DFT results

DFT (r2SCAN) gives SnP₇ (P2₁/c, no. 14) an enthalpy of formation of 0.0 eV/atom.